Simulation summary

- NiRhZnGa (space group Pmmm): r²SCAN density of states at the Fermi level 0.24 per eV per atom
- monoclinic Ti3Zn4Ga2 (space group C2/m, #12): r²SCAN density of states at the Fermi level 0.47 per eV per atom
- cubic Co2PtTe4 (space group Fd-3m, #227): r²SCAN density of states at the Fermi level 0.32 per eV per atom
- tetragonal La2MgCoSn (space group P4/mmm, #123): r²SCAN density of states at the Fermi level 0.41 per eV per atom
- PbTe3 (space group Im-3m): r2SCAN+rVV10 density of states at the Fermi level 0.36 per eV per atom
- tetragonal BaSr2LaPd (space group P4/mmm, #123): r²SCAN density of states at the Fermi level 0.81 per eV per atom
- tetragonal CaFeRuSi2 (space group I-4m2, #119): r²SCAN density of states at the Fermi level 0.39 per eV per atom
- Hf4MnCu (space group P4/mmm): r²SCAN density of states at the Fermi level 0.68 per eV per atom
- monoclinic Y4Ga5Ge2 (space group P2/m, #10): r²SCAN density of states at the Fermi level 0.45 per eV per atom
- tetragonal BaRh2B2N (space group I4/mmm, #139): r²SCAN density of states at the Fermi level 0.20 per eV per atom
- orthorhombic Cu2AuGa (space group Pmmn, #59): r²SCAN density of states at the Fermi level 0.30 per eV per atom
- tetragonal LaSc2Pd9 (space group P4/mmm, #123): r²SCAN density of states at the Fermi level 0.41 per eV per atom